Simulation summary

* MgZn [#65]: r2SCAN NN Zn–Zn separation 2.64 Å, shortest Mg–Zn distance 2.85 Å
* Ca2Ge [Fm-3m], Li on Ca's site: DD-RSH-CAM (-1/0) thermodynamic transition level above the valence band edge 0.33 eV, (-1/0) thermodynamic transition level below the conduction band edge 0.77 eV
* Co2Ni5 [C2/c]: r2SCAN ρ_calc 9.23 g/cm3, atomization energy per atom 4.66 eV per atom, Fermi-level density of states 1.10 per eV per atom
* Zn3(AsO4)2·4H2O [#2], at 300 K: r2SCAN κ_L 3.2 W/(m·K), lattice thermal conductivity without isotope scattering 3.2 W/(m·K), lattice thermal conductivity including grain-boundary scattering (100 nm grains) 2.4 W/(m·K), phonon thermal diffusivity 1.3 mm²/s, isochoric heat capacity Cv 2.52 MJ/(m³ K)
* HfFe2Si2 [#139]: r2SCAN real part of the dielectric constant at a wavelength of 633 nm 3.5, imaginary part of the dielectric function at 633 nm 24
* Pm-3m MgAu(100) on Fm-3m MgO(100): r2SCAN+rVV10 with HSE06 band edges (remark: this method failed a lab check: a barrier's change between two metals on one substrate) Schottky barrier height for electrons 4.09 eV, Schottky barrier height for holes 2.61 eV
* K4HF3 [#221]: HSE06 calculated electronic band gap 5.4 eV
* Li4(OH)3Cl [#11]: r2SCAN m*_DOS (electrons) 0.61 m₀, N_C (300 K) 1.2e+19 cm⁻³, ΔE to next CB 1.48 eV, valence-band hole effective mass 11 m₀, m_h* (DOS) 8.8 m₀, N_v at 300 K 6.6e+20 cm⁻³
* NbMnNiIr [#47]: r2SCAN DOS at E_F 0.60 per eV per atom
* Gd2AgZn [#123], -1% biaxial strain in the (001) plane: optB88-vdW+U+SOC net magnetic moment μ 3.7 μB/atom
* Al4InAs2Sb3 [#8]: PBEsol average electron effective mass 0.07 m₀
* Y2Pt4In3Ge [#115]: r2SCAN width of the energy range where the principal components of Re ε differ in sign 0.00 eV, avg. Im ε_inter for λ from 800 to 2500 nm 41